- Al2AsSb (space group P3m1): PET-OMat-S (machine-learned potential) volume of the conventional unit cell 107.2 Å³, number of formula units Z 1
- EuGd₂Te₄ (space group P2/m): r2SCAN unit cell volume (7 atoms) 256.4 Å³
- SnMoSe₄ (space group P3m1): rev-vdW-DF2 unit cell volume 140.4 Å³, number of formula units Z 1
- Ta₁₀CoIr (space group C2/m): r²SCAN+rVV10 conventional cell volume 404.4 Å³, number of formula units Z 2, volume per atom 16.85 Å³
- TmCdInCl₆ (space group P3̄1c): r²SCAN+rVV10 volume of the conventional unit cell 532.4 Å³, number of formula units Z 2, volume per atom 29.58 Å³
- BaCuAsF (space group P4/nmm): r2SCAN cell volume V (Z = 2) 163.2 Å³, volume per atom 20.41 Å³
- Mn4Fe2Pd2Co3Ni (space group I4mm): SevenNet-l3i5 (machine-learned potential) (remark: doubtful: it relaxed to a cell whose proportions differ from the given one's by over 8%) cell volume (24 atoms) 314.2 Å³, volume per atom 13.09 Å³
- AuNa₃ (space group I4/mmm): HSE06 volume of the unit cell 199.6 Å³, number of atoms in the cell 8
- CsCrUO₆ (space group P2₁/c): r²SCAN+U volume of the unit cell (36 atoms) 627.5 Å³, volume per atom 17.43 Å³
- Al₄BSb₅ (space group I4̄m2): PET-OMAD-S (machine-learned potential) unit-cell volume (Z = 2) 532.9 Å³
- LiBiTeI2 (space group P3m1): r²SCAN+rVV10 conventional cell volume 181.9 Å³, number of atoms in the cell 5
- PdCuAuIn (space group F4̄3m): r2SCAN cell volume V (Z = 4) 257.1 Å³, volume per atom 16.07 Å³
- KAgF₂ (space group P6₃/mmc): PET-OMat-S (machine-learned potential) cell volume 139.8 Å³, number of formula units Z 2, volume per atom 17.48 Å³
- CsRh(HF2)F4 (space group P-1): r2SCAN unit cell volume (Z = 1) 142.5 Å³
- Ba₂CoGe₂O₇ (space group P4̄2₁m): r²SCAN+U unit cell volume 392.4 Å³, number of formula units Z 2
- Ba₃Ti₂PbO₉ (space group Amm2): SevenNet-l3i5 (machine-learned potential) unit cell volume (30 atoms) 427.6 Å³
- Li3Co3OF7 (space group Cm): PBE+U cell volume V 312.8 Å³, number of formula units Z 2
- δ′-NbN (space group P63/mmc): r2SCAN unit-cell volume 42.62 Å³, number of formula units Z 2, volume per atom 10.66 Å³
- SbBP₂ (space group R3m): PET-OMat-S (machine-learned potential) volume of the conventional unit cell (hexagonal axes, 12 atoms) 235.8 Å³
- TiRuIrAl (space group F-43m): HSE06 unit cell volume (Z = 4) 220.1 Å³, volume per atom 13.75 Å³
- MnZn₃ (space group Pnma): r2SCAN volume of the conventional unit cell 225.9 Å³, number of atoms in the cell 16
- La2Ni3Pb2 (space group R-3m): r2SCAN unit-cell volume (hexagonal axes) 466.8 Å³, number of formula units Z 3
- Cd₂ZnS₃ (space group P6₃mc): Stillinger-Weber (force field) unit cell volume (12 atoms) 275.9 Å³
- Pt₂AuCu (space group P6₃/mmc): PET-MAD-S 1.6 (machine-learned potential) cell volume (Z = 2) 120.2 Å³, volume per atom 15.02 Å³